Simulation summary

Calculations on Mo3Pt4Co (Cmm2) with OFR2 yield a volume of the conventional unit cell (16 atoms) of 233.6 Å³. Calculations on MoH (P42/mmc) with PET-OMAD-S (machine-learned potential) yield a volume of the conventional unit cell (Z = 2) of 37.17 Å³. Calculations on Sr3SnO (P63/mmc) with r²SCAN yield a volume of the conventional unit cell (Z = 4) of 552.0 Å³ and a volume per atom of 27.60 Å³. Calculations on MnCoPt6 (P4/mmm) with r²SCAN yield a volume of the conventional unit cell (Z = 1) of 117.8 Å³. With r²SCAN, we obtain for NaTiON (Pmmn) a volume of the conventional unit cell of 105.0 Å³ and a number of atoms in the cell of 8. Calculations on MoSeF7 (P1) with r²SCAN+U+rVV10 yield a volume of the conventional unit cell of 1046 Å³ and a number of formula units Z of 8. Calculations on corundum-type Mg4Ta2O9 (P-3c1) with r²SCAN yield a volume of the conventional unit cell (Z = 2) of 322.3 Å³. Calculations on K2YO6I (Fm-3m) with r²SCAN yield a volume of the conventional unit cell of 556.7 Å³ and a number of formula units Z of 4. Calculations on Ge2Sn2Se3Te (Amm2) with LDA yield a volume of the conventional unit cell of 382.5 Å³, a number of atoms in the cell of 16 and a volume per atom of 23.90 Å³. Calculations on RbYS2 (R3m) with PBEsol yield a volume of the conventional unit cell (hexagonal axes) of 318.5 Å³ and a number of formula units Z of 3. With LDA, we obtain for rock-salt USb a volume of the conventional unit cell of 220.4 Å³ and a number of atoms in the cell of 8. Calculations on ScAuZnAl (F-43m) with LDA yield a volume of the conventional unit cell (16 atoms) of 256.4 Å³. Calculations on BaCoNiSb2 (I-4m2) with HSE06 (remark: doubtful: it relaxed to a cell whose proportions differ from the given one's by over 8%) yield a volume of the conventional unit cell of 231.5 Å³ and a number of formula units Z of 2. With r²SCAN, we obtain for Na2O (P63mc) a volume of the conventional unit cell of 84.05 Å³ and a number of atoms in the cell of 6. Calculations on VNb2CN2 (I4/mmm) with PBEsol yield a volume of the conventional unit cell of 121.4 Å³ and a number of formula units Z of 2. Calculations on Er6Y2Se7 (Fm-3m) with r²SCAN yield a volume of the conventional unit cell (60 atoms) of 1450 Å³ and a volume per atom of 24.16 Å³. With LDA, we obtain for SnGeSi (C2/m) a volume of the conventional unit cell (Z = 4) of 291.3 Å³. With HSE06, we obtain for RbKSnCl6 (I-4) a volume of the conventional unit cell (Z = 2) of 545.8 Å³ and a volume per atom of 30.32 Å³. Calculations on Zn4CO (R3m) with r²SCAN yield a volume of the conventional unit cell (hexagonal axes, Z = 3) of 269.6 Å³ and a volume per atom of 14.98 Å³. With HSE06, we obtain for Na2H2Te (C2/c) a volume of the conventional unit cell of 402.7 Å³ and a number of formula units Z of 4. With PBEsol, we obtain for Li4AlGa3O8 (C2) a volume of the conventional unit cell of 358.1 Å³ and a number of formula units Z of 2. With PBEsol, we obtain for face-centered cubic Ni a volume of the conventional unit cell of 41.48 Å³ and a number of atoms in the cell of 4. Calculations on BiTe (Fm-3m) with r²SCAN yield a volume of the conventional unit cell of 270.9 Å³ and a number of formula units Z of 4. Calculations on Fe11O16 (P-4m2) with r²SCAN+U yield a volume of the conventional unit cell of 298.6 Å³ and a number of atoms in the cell of 27.